With r2SCAN with spin–orbit coupling, we obtain for mobile holes (h⁺) in tetragonal Ga₃Nb in I4/mmm, No. 139 (remark: The undoped crystal's own electrons and holes change the coefficient by 10 μV/K or more up to 10²¹ per cm³ at 300 K, up to 10²¹ at 600 K and up to 10²¹ at 900 K, and the second set's often at heavier doping and lower temperature too. Those values, of which some even have their sign reversed, hang on the overlap, and on giving electrons and holes the same relaxation time. HSE06 gives these bands no gap) a Seebeck coefficient at 300 K (doping 1e+18 per cm³) of -4 μV/K, a Seebeck coefficient at 300 K (doping 1e+19 per cm³) of -4 μV/K, a Seebeck coefficient at 300 K (doping 1e+20 per cm³) of -3 μV/K and a Seebeck coefficient at 300 K (doping 1e+21 per cm³) of 15 μV/K. Calculations on K8Ag2WS8 in C2 with r2SCAN meta-GGA yield a formation energy of -1.1 eV/atom.